r²SCAN run on orthorhombic RuYO3 in #62 finished: energy offset ΔE to the next same-spin valence band = 0.00 eV
r2SCAN+U run on orthorhombic NiAgF3 in #63 finished: energy offset ΔE to the next same-spin valence band = 0.00 eV
r2SCAN+U run on monoclinic CoCaF5 in #14 finished: energy offset ΔE to the next same-spin valence band = 0.00 eV
r2SCAN+rVV10 run on monoclinic UY2Na2Te6 in #12 finished: energy offset ΔE to the next same-spin valence band = 0.00 eV
r2SCAN+U run on monoclinic VNaCs2F6 in #12 finished: energy offset ΔE to the next same-spin valence band = 0.00 eV
r2SCAN+U+rVV10 run on monoclinic NiNa2Cl5 in #11 finished: energy offset ΔE to the next same-spin valence band = 0.00 eV
r2SCAN+U run on Tutton salt Rb2Co(SeO4)2·6H2O finished: energy offset ΔE to the next same-spin valence band = 0.00 eV, energy distance to the opposite-spin VBM = 0.37 eV
r²SCAN run on trigonal CsRuAs2O8 in #147 finished: energy offset ΔE to the next same-spin valence band = 0.22 eV
r²SCAN run on Sc4Np4O11 in Pm finished: energy offset ΔE to the next same-spin valence band = 0.37 eV
r2SCAN+U+rVV10 run on monoclinic Ti2InCl8 in #12 finished: energy offset ΔE to the next same-spin valence band = 1.66 eV
r²SCAN run on tetragonal Zr2EuBaO6 in #123 finished: energy offset ΔE to the next same-spin valence band = 0.00 eV
r²SCAN run on cubic nickel hexacyanoplatinate in #225 finished: energy offset ΔE to the next same-spin valence band = 0.00 eV